Q: What does r2SCAN+rVV10 and r2SCAN give for YInS3 (P21/m)?
A: The electron Frohlich coupling is 2.43, the electron polaron binding is 78 meV and the mean longitudinal polar phonon is 32 meV.

Task: estimate the r2SCAN+rVV10 and r2SCAN result for C2H6N4O4PRb (Fdd2).
Answer: electron Frohlich coupling 12.3 and mean longitudinal polar phonon 52 meV

Task: estimate the r2SCAN+rVV10 and r2SCAN result for ε-InSe.
Answer: electron Frohlich coupling 0.276, electron polaron binding 7.0 meV, electron polaron mass 0.12 m_e, hole Frohlich coupling 0.574, hole polaron binding 15 meV and mean longitudinal polar phonon 25 meV

Task: estimate the r2SCAN result for chalcopyrite ZnSnN2 (I-42d).
Answer: electron Frohlich coupling 0.154, electron polaron binding 11 meV, electron polaron mass 0.060 m_e, hole Frohlich coupling 0.636, hole polaron binding 47 meV and hole polaron mass 1.2 m_e

Q: What does r2SCAN give for pyrochlore Zr2Pr2O7?
A: The electron Frohlich coupling is 2.52, the electron polaron binding is 182 meV, the electron polaron mass is 1.4 m_e and the mean longitudinal polar phonon is 70 meV.